Within DFT (PBE), vanadium antimonide (space group Cmcm, orthorhombic) is found to have a formation energy of -0.06 eV per atom. Within r2SCAN+rVV10, LuTe2 (space group Immm, orthorhombic) is found to have a magnetic moment of 0.00 μB per atom.